## BiMnO3 (P21/c), transition: Curie
r²SCAN+U fit to orders, Monte Carlo results
Curie temperature from energy mapping: 421 K
measured: BiMnO3 (perovskite): Curie temperature 105 K (bulk)